- YTeCl [P4/nmm]: r2SCAN lowest optical phonon at the zone centre (negative if imaginary) 77.22 cm⁻¹, mean lattice thermal conductivity at 300 K 3.163 W/(m K), lattice thermal conductivity across the c axis at 300 K 3.618 W/(m K), lattice thermal conductivity along the c axis at 300 K 2.254 W/(m K), mean lattice thermal conductivity at 300 K with a single isotope of each element 3.209 W/(m K)
- CuSc$_2$O [R3m], (0001) biaxial strain, ε = +1.5%: SevenNet-0 (machine-learned potential) lowest optical phonon at the zone centre (negative if imaginary) 130.9 cm⁻¹
- In$_3$Ga$_2$Tl$_2$P$_7$ [R3m]: PBEsol lowest optical phonon at the zone centre (negative if imaginary) 25.74 cm⁻¹
- LaNi$_2$Ag$_3$ [P6/mmm]: PBEsol lowest optical phonon at the zone centre (negative if imaginary) 56.94 cm⁻¹
- RhCu$_7$ [P4/mmm]: PET-OMAD-S (machine-learned potential) lowest optical phonon at the zone centre (negative if imaginary) 119.4 cm⁻¹
- Sn6SiO8 [F-43m]: PBEsol lowest optical phonon at the zone centre (negative if imaginary) -55.17 cm⁻¹, mean electronic relative permittivity 5.716, long-wavelength refractive index (mean over directions) 2.391, birefringence (extraordinary less ordinary index) 0.000
- Sn$_3$S$_5$Se [P31m], +1.5% biaxial (0001) strain at constant perpendicular cell length: r²SCAN+D3(BJ) lowest optical phonon at the zone centre (negative if imaginary) 71.07 cm⁻¹
- FeVF6 [Fm-3m]: PET-OMat-S (machine-learned potential) (remark: not the ground state) lowest optical phonon at the zone centre (negative if imaginary) -57.84 cm⁻¹
- anti-ReO3 Cu$_3$N, uniaxial ε_[111] = +3%, ε$_⊥$ = 0: HSE06 lowest optical phonon at the zone centre (negative if imaginary) 99.77 cm⁻¹
- CaMnS2O8 [C2/m], on the lattice of CaCoS2O8: HSE06 lowest optical phonon at the zone centre (negative if imaginary) -43.10 cm⁻¹
- HfTiSi [I4/mmm]: PBEsol lowest optical phonon at the zone centre (negative if imaginary) 105.9 cm⁻¹
- TiNb$_2$Co [Imm2]: PBEsol lowest optical phonon at the zone centre (negative if imaginary) 109.7 cm⁻¹
- Na$_2$YInO$_4$ [P2/m], using the Na$_2$YBiO$_4$ cell parameters: r²SCAN+D3(BJ) lowest optical phonon at the zone centre (negative if imaginary) 97.57 cm⁻¹, mean electronic relative permittivity 3.595, long-wavelength refractive index (mean over directions) 1.896
- T′-La$_2$CuO$_4$ [I4/mmm]: PBEsol lowest optical phonon at the zone centre (negative if imaginary) 123.3 cm⁻¹
- InGa$_3$As$_4$ [Pmm2]: PBEsol lowest optical phonon at the zone centre (negative if imaginary) 53.43 cm⁻¹
- TaCu$_3$ [Pm-3m]: PBEsol lowest optical phonon at the zone centre (negative if imaginary) 107.9 cm⁻¹
- PbSi6C [P3m1]: PET-OMat-S (machine-learned potential) lowest optical phonon at the zone centre (negative if imaginary) 36.49 cm⁻¹
- SrCoO$_6$I [P312]: PBEsol+U lowest optical phonon at the zone centre (negative if imaginary) 125.6 cm⁻¹
- LuBrI$_2$ [P2$_1$/m]: PET-OMat-S (machine-learned potential) (remark: doubtful: it relaxed to a cell whose proportions differ from the given one's by over 8%) lowest optical phonon at the zone centre (negative if imaginary) 10.77 cm⁻¹
- Ag$_2$In$_2$SeS$_3$ [C2], (001) biaxial strain, ε = +1.5%: SevenNet-l3i5 (machine-learned potential) lowest optical phonon at the zone centre (negative if imaginary) 34.91 cm⁻¹
- Pb$_3$HgSTe$_3$ [R3m]: r2SCAN lowest optical phonon at the zone centre (negative if imaginary) 12.56 cm⁻¹
- CaAg2In [Fm-3m], at 6 GPa: PET-MAD-S 1.6 (machine-learned potential) lowest optical phonon at the zone centre (negative if imaginary) 93.14 cm⁻¹
- VSeTe [P3m1]: rVV10 lowest optical phonon at the zone centre (negative if imaginary) 103.2 cm⁻¹
- HfO$_2$ [P4$_2$/nmc]: r2SCAN lowest optical phonon at the zone centre (negative if imaginary) 69.00 cm⁻¹, lattice thermal conductivity along the c axis at 300 K 3.676 W/(m K) [experiment: HfO2 (phase not stated): thermal conductivity 1.14 W/(m K) (298 to 698 K)]